First-principles data

crystal  symmetry  case  method  median group velocity of heat-carrying phonons along the direction of lowest thermal conductivity [km/s]  median τ of heat-carrying phonons along the direction of lowest κ [ps]
tetragonal InSe2Tl  I4/mcm, #140  temp. 300 K  r2SCAN+rVV10  0.82  7.6
Se2Te  C2, #5  temp. 600 K  r2SCAN+rVV10  0.94  4.6